## ScHf2NiCu2Al3 (Amm2)
r²SCAN results
electrons per atom (filled shells, Cu 3d): 9.6
band centre from the Fermi level (filled shells, Cu 3d): -3.62 eV
electrons per atom (filled shells, Al 3p): 2.6
band centre from the Fermi level (filled shells, Al 3p): -3.05 eV

## Co2NiSb6 (P-31m)
r²SCAN results
states at the Fermi level: 0.48 per eV per atom